Calculated properties

[r2SCAN+D3(BJ)] YBiO₂I₂ [P4mm, tetragonal]: cell volume = 144.8 Å³, number of formula units Z = 1